Simulation summary

TaV2 (P63/mmc); DFT-r2SCAN; Re εr at 633 nm wavelength: 7.1; imaginary part of the dielectric constant at a wavelength of 633 nm: 38
orthorhombic TaNbAu₂ (No. 51); DFT-r2SCAN; Re εr at 633 nm wavelength: -1.6; imaginary part of the dielectric constant at a wavelength of 633 nm: 24
orthorhombic LaAgIn₂ (No. 63); DFT-r2SCAN; Re εr at 633 nm wavelength: -2.6; imaginary part of the dielectric constant at a wavelength of 633 nm: 14
triclinic PdAuAl (No. 2); DFT-r2SCAN; Re εr at 633 nm wavelength: -6.7; imaginary part of the dielectric constant at a wavelength of 633 nm: 14
orthorhombic Zn₅GaAl₂ (No. 71); DFT-r2SCAN; Re εr at 633 nm wavelength: -51; imaginary part of the dielectric constant at a wavelength of 633 nm: 23
orthorhombic Sr₂ZnAl₂ (No. 71); DFT-r2SCAN; Re εr at 633 nm wavelength: -4.5; imaginary part of the dielectric constant at a wavelength of 633 nm: 18
tetragonal HfFeRh₄Zn₂ (No. 123); DFT-r2SCAN; Re εr at 633 nm wavelength: 6.5; imaginary part of the dielectric constant at a wavelength of 633 nm: 25
orthorhombic Li₁₃Cd₃ (No. 38); DFT-r2SCAN; Re εr at 633 nm wavelength: -11; imaginary part of the dielectric constant at a wavelength of 633 nm: 4.1